First-principles data

| Formula | Symmetry | Case | Theory | Mean interatomic distance between molybdenum and its 12 nearest neighbouring atoms [angstrom] |
|---|---|---|---|---|
| CoMoRhW | Pmmm | 2 + 2 superlattice | r²SCAN | 2.683 |